hemimorphite (Zn₄Si₂O₇(OH)₂·H₂O)
functional: r²SCAN+rVV10
net spin moment: 0.00 μB per atom

GaGeLa [P-3m1, #164]
functional: DFT (r2SCAN)
net spin moment: 0.00 μB per atom